C6H4N2O7U (No. 5) | r2SCAN+rVV10 | C11: 25.0 GPa | C12: 9.6 GPa | C13: 4.7 GPa | C22: 55.7 GPa | C23: 19.7 GPa | C33: 49.3 GPa